Computed values

Task: estimate the r²SCAN result for monoclinic LaCuTeS (P21/c).
Answer: volume of the conventional unit cell 380.0 Å³, number of atoms in the cell 16 and volume per atom 23.75 Å³

Q: What does PBE+D3(BJ) give for trigonal ordered GaSe0.75S0.25 (P3m1)?
A: The volume of the unit cell is 190.3 Å³ and the number of atoms in the cell is 8.

Q: What does HSE06 give for ScRhGaAl4 (P4/mmm)?
A: The unit cell volume is 117.3 Å³ and the number of atoms in the cell is 7.

Task: estimate the GGA-PBEsol result for tetragonal CrZn (P4/mmm) (remark: not the ground state; doubtful).
Answer: unit cell volume 24.24 Å³, number of formula units Z 1 and volume per atom 12.12 Å³

Task: estimate the r²SCAN result for cubic Zn6TiO8 (Fm-3m).
Answer: conventional cell volume (Z = 4) 623.9 Å³

Task: estimate the GGA-PBEsol result for tetragonal tin dioxide (I-42d).
Answer: volume of the unit cell 262.5 Å³ and number of formula units Z 4

Q: What does r²SCAN give for monoclinic Fe4CoSe8 (C2/m)?
A: The volume of the unit cell is 470.4 Å³ and the number of atoms in the cell is 26.

Q: What does GGA-PBE give for lanthanum dititanate pyrochlore?
A: The volume of the conventional unit cell is 1154 Å³ and the number of formula units Z is 8.